Computed values

monoclinic cesium indium sulfide (Cs3InS3) (space group No. 12) | r²SCAN+rVV10 | isochoric heat capacity C_V at T = 50 K 91.7 J/(mol K) | isochoric heat capacity C_V at T = 100 K 132.3 J/(mol K) | isochoric heat capacity C_V at T = 200 K 158.9 J/(mol K) | isochoric heat capacity C_V at T = 298 K 167.3 J/(mol K) | isochoric heat capacity C_V at T = 600 K 172.9 J/(mol K) | isochoric heat capacity C_V at T = 1000 K 173.6 J/(mol K)